Q: What does DFT-HSE06 give for TaNbPt2Au8 [C2/m]?
A: The E_f is -0.08 eV/atom.